r2SCAN+rVV10 run on monoclinic Na2U3Po6 [C2/m] finished: DOS at the Fermi level = 0.48 per eV per atom
r2SCAN+U and HSE06 run on tetragonal CrSnAsO6 [P4_2nm] finished: frequency of the highest polar LO mode = 800 cm-1
r2SCAN+rVV10 run on orthorhombic FrMgAuS2 [Cmme] finished: energy above the convex hull = 0.0 meV per atom, ρ = 6.21 g/cm^3, formation energy E_f calculated with spin–orbit coupling (SOC) = -1.189 eV per atom
DFT-HSE06 run on tetragonal FePd3Ni4 [I4/mmm] finished: volume = 13.2 Å³/atom